DFT results

| formula | space group | experiment | functional | calculated VBM–CBM gap [eV] |
|---|---|---|---|---|
| InTlS2-II | - | InTlS2 (C2/c): band gap = 2.2 eV (indirect) | vdW-DF2 | 0.5 |
| Sr5GeSb2 | Pnma | - | HSE06 hybrid DFT | 0.9 |
| Ni2Pd2Hf3P4 | Pm | - | HSE06 hybrid DFT | 0.0 |
| Sc2I2Br | C2/m | - | r2SCAN+D4 | 0.5 |
| ordered ScSe0.5Te0.5 | R-3m | - | vdW-DF-cx | 0.0 |
| ZrCu2Cs2Te4 | P1 | - | HSE06 hybrid DFT | 0.9 |
| ordered Ba0.875Ca0.125O | P-6m2 | - | CAM-B3LYP | 6.9 |
| C16H15N3S2 | P-1 | - | HSE06 hybrid DFT | 2.7 |